DFT results

DFT-PBEsol gives Al3B3N5As in Cm a unit cell volume of 251.4 Å³, a number of atoms in the cell of 24 and a volume per atom of 10.47 Å³.
PET-OMat-S (machine-learned potential) predicts that CaCu2As2 in P-3m1, No. 164 has a unit cell volume (5 atoms) of 97.72 Å³.
PET-OMat-S (machine-learned potential) gives Hf2ZrTi6CN2 in Cm, No. 8 a unit cell volume of 365.9 Å³ and a number of atoms in the cell of 24.
HISS predicts that IrPd in R-3m, No. 166 has a unit cell volume (hexagonal axes, Z = 3) of 84.80 Å³.